Calculated properties

When La2Ni4RhSb3 (P-4m2) is calculated with r²SCAN, the worst-axis resistivity scaling figure of merit ρ_0 × λ is 30.0 ×10⁻¹⁶ Ω m².
We ran r²SCAN on the Pd-Al-Sn compound Pd14AlSn (P4/mmm, #123) and found that its electronic density of states N(E_F) with SO coupling is 0.86 per eV per atom.